Computed values

With HSE06, we obtain for orthorhombic Ca3SbN (Cmcm, No. 63) a calculated band gap of 0.00 eV.

Calculations on orthorhombic ordered Hf1.5Zr1.5In (Pmmm, No. 47) with r2SCAN yield a states at the Fermi level of 0.72 per eV per atom.